{"formula": "P2PdRb2", "sg": "Cmcm", "case": "element: Rb", "xc": "r2SCAN+rVV10, harmonic, at constant volume", "harmonic phonon specific heat C_ph at 298 K using the r2SCAN functional [J/(mol K)]": 117.0}
{"formula": "SbSr", "sg": "P-6m2", "xc": "r2SCAN, harmonic, at constant volume", "harmonic phonon specific heat C_ph at 298 K using the r2SCAN functional [J/(mol K)]": 48.8}
{"formula": "C4ErNb3", "sg": "R-3m", "xc": "r2SCAN, harmonic, at constant volume", "harmonic phonon specific heat C_ph at 298 K using the r2SCAN functional [J/(mol K)]": 152.0}
{"formula": "Zr2ReTc3", "sg": "R-3m", "xc": "r2SCAN, harmonic, at constant volume", "harmonic phonon specific heat C_ph at 298 K using the r2SCAN functional [J/(mol K)]": 142.8}
{"formula": "IO2", "sg": "P21/c", "xc": "r2SCAN+rVV10, harmonic, at constant volume", "harmonic phonon specific heat C_ph at 298 K using the r2SCAN functional [k_B per atom]": 2.38}
{"formula": "B2Mg3O4V2", "sg": "R-3m", "xc": "r2SCAN, harmonic, at constant volume", "harmonic phonon specific heat C_ph at 298 K using the r2SCAN functional [J/(mol K)]": 194}
{"formula": "AsNiSc2", "sg": "Amm2", "xc": "r2SCAN, harmonic, at constant volume", "harmonic phonon specific heat C_ph at 298 K using the r2SCAN functional [J/(mol K)]": 93.6}
{"formula": "Ca3NaO6Sb", "sg": "R-3c", "case": "element: Sb", "xc": "r2SCAN, harmonic, at constant volume", "harmonic phonon specific heat C_ph at 298 K using the r2SCAN functional [J/(mol K)]": 220}
{"formula": "LuSe2Tl", "sg": "R-3m", "xc": "r2SCAN+rVV10, harmonic, at constant volume", "harmonic phonon specific heat C_ph at 298 K using the r2SCAN functional [J/(mol K)]": 97.2}
{"formula": "NdTiNbO6", "sg": "P21/c", "xc": "r2SCAN, harmonic, at constant volume", "harmonic phonon specific heat C_ph at 298 K using the r2SCAN functional [J/(mol K)]": 171.0}
{"formula": "Ca4S3Se", "sg": "Cmmm", "xc": "r2SCAN+rVV10, harmonic, at constant volume", "harmonic phonon specific heat C_ph at 298 K using the r2SCAN functional [J/(mol K)]": 184.8}
{"formula": "MgO6Ra2U", "sg": "Fm-3m", "xc": "r2SCAN, harmonic, at constant volume", "harmonic phonon specific heat C_ph at 298 K using the r2SCAN functional [J/(mol K)]": 211}
{"formula": "LaPt2Si2", "sg": "P4/nmm", "xc": "r2SCAN, harmonic, at constant volume", "harmonic phonon specific heat C_ph at 298 K using the r2SCAN functional [J/(mol K)]": 115.5}
{"formula": "CaPbSr", "sg": "Pnma", "case": "element: Sr", "xc": "r2SCAN, harmonic, at constant volume", "harmonic phonon specific heat C_ph at 298 K using the r2SCAN functional [J/(mol K)]": 72.9}
{"formula": "BaLi4Te3", "sg": "P4/mmm", "case": "element: Ba", "xc": "r2SCAN, harmonic, at constant volume", "harmonic phonon specific heat C_ph at 298 K using the r2SCAN functional [J/(mol K)]": 182.4}
{"formula": "AlO6SbSr2", "sg": "I4/m", "case": "element: Sb", "xc": "r2SCAN, harmonic, at constant volume", "harmonic phonon specific heat C_ph at 298 K using the r2SCAN functional [J/(mol K)]": 193}
{"formula": "AlLiS2", "sg": "Pna2_1", "xc": "r2SCAN, harmonic, at constant volume", "harmonic phonon specific heat C_ph at 298 K using the r2SCAN functional [J/(mol K)]": 83.2}
{"formula": "chalcopyrite As2SnZn", "case": "element: Sn", "xc": "r2SCAN+rVV10, harmonic, at constant volume", "harmonic phonon specific heat C_ph at 298 K using the r2SCAN functional [J/(mol K)]": 94.0, "experiment": "heat capacity = 96.4 J/(mol K)"}
{"formula": "CuO4Sr2", "sg": "I4/mmm", "xc": "r2SCAN+rVV10, harmonic, at constant volume", "harmonic phonon specific heat C_ph at 298 K using the r2SCAN functional [J/(mol K)]": 145.6}
{"formula": "Hf17Pd17Sn16H4", "sg": "I-4", "case": "element: Sn", "xc": "r2SCAN, harmonic, at constant volume", "harmonic phonon specific heat C_ph at 298 K using the r2SCAN functional [J/(mol K)]": 1242}
{"formula": "NaSmO2", "sg": "Cccm", "xc": "r2SCAN, harmonic, at constant volume", "harmonic phonon specific heat C_ph at 298 K using the r2SCAN functional [J/(mol K)]": 85.6}
{"formula": "LuRh2Sc", "sg": "Fm-3m", "xc": "r2SCAN, harmonic, at constant volume", "harmonic phonon specific heat C_ph at 298 K using the r2SCAN functional [J/(mol K)]": 95.2}
{"formula": "CuLiPt2", "sg": "R-3m", "xc": "r2SCAN, harmonic, at constant volume", "harmonic phonon specific heat C_ph at 298 K using the r2SCAN functional [J/(mol K)]": 91.6}
{"formula": "AlC2Nb2Sc", "sg": "P6_3/mmc", "xc": "r2SCAN, harmonic, at constant volume", "harmonic phonon specific heat C_ph at 298 K using the r2SCAN functional [J/(mol K)]": 116.4}